r²SCAN predicts that KScZr2O6 (Amm2, No. 38) has a unit-cell volume (Z = 2) of 282.4 Å³ and a volume per atom of 14.12 Å³.
MACE-MPA-0 (machine-learned potential) gives SrAl2Si2O8 (P-3) a unit-cell volume of 183.6 Å³ and a number of atoms in the cell of 13.
r2SCAN-L gives Mg3Zr (P-6m2, No. 187) a unit-cell volume (4 atoms) of 87.48 Å³.
BEEF-vdW gives LaPtN (P42/mmc, No. 131) a unit-cell volume of 112.9 Å³, a number of formula units Z of 2 and a volume per atom of 18.82 Å³.
r²SCAN gives CdSc4Hf(AsO4)6 (Cm) a unit-cell volume of 848.2 Å³ and a number of atoms in the cell of 72.
r²SCAN predicts that Ba4Pb2Bi5 (P2/m, No. 10) has a unit-cell volume of 431.2 Å³, a number of atoms in the cell of 11 and a volume per atom of 39.20 Å³.
GGA-PBE gives WCo3 (Pm-3m, No. 221) a unit-cell volume (Z = 1) of 46.33 Å³.
HSE06 gives LiLuSTe (P3m1, No. 156) a unit-cell volume of 102.5 Å³ and a number of atoms in the cell of 4.
N12 predicts that VCu3 (Fm-3m, No. 225) has a unit-cell volume of 192.0 Å³, a number of formula units Z of 4 and a volume per atom of 12.00 Å³.
GGA-PBE predicts that CsCuF4 (I4/mcm, No. 140) has a unit-cell volume of 518.9 Å³ and a number of atoms in the cell of 24.
r2SCAN+rVV10 gives YBi2ScO8 (C2/c, No. 15) a unit-cell volume of 616.8 Å³ and a number of atoms in the cell of 48.
MACE-MPA-0 (machine-learned potential) gives Ca4Zn2N2BiSb (Pm) a unit-cell volume (10 atoms) of 224.0 Å³ and a volume per atom of 22.40 Å³.
WC predicts that K2MgCdSb2 (P-4m2, No. 115) has a unit-cell volume (6 atoms) of 185.6 Å³ and a volume per atom of 30.94 Å³.
LAK gives hexagonal yttrium disilicide a unit-cell volume of 57.51 Å³ and a number of formula units Z of 1.
GGA-PBEsol predicts that Hf2TcOs (Fm-3m, No. 225) has a unit-cell volume (Z = 4) of 267.8 Å³.
r2SCAN+rVV10 predicts that Mg3Zr4N7 (C2/m, No. 12) has a unit-cell volume of 319.5 Å³ and a number of atoms in the cell of 28.
PET-OMat-S (machine-learned potential) predicts that In2Al4N3P3 (P3m1, No. 156) has a unit-cell volume of 205.0 Å³, a number of formula units Z of 1 and a volume per atom of 17.09 Å³.
r²SCAN gives V4Nb (R-3m, No. 166) a unit-cell volume (hexagonal axes, Z = 3) of 213.6 Å³.
LDA predicts that D022 titanium trialuminide has a unit-cell volume (8 atoms) of 121.0 Å³.
GGA-PBE gives CsGeF5 (C2221, No. 20) a unit-cell volume (Z = 4) of 536.2 Å³.
r2SCAN+rVV10 gives Fr2TlCuBr6 (Fm-3m) a unit-cell volume (40 atoms) of 1286 Å³ and a volume per atom of 32.14 Å³.
SOGGA11 gives Ga2AsSb (R-3m, No. 166) a unit-cell volume (hexagonal axes) of 257.4 Å³ and a number of formula units Z of 3.
PET-OMat-S (machine-learned potential) predicts that Ru2RhNi (Pmmm, No. 47) has a unit-cell volume (4 atoms) of 52.70 Å³.
r²SCAN gives Zr3NbN (Pm-3m, No. 221) (remark: doubtful: two programs disagree under PBEsol) a unit-cell volume (Z = 1) of 91.14 Å³.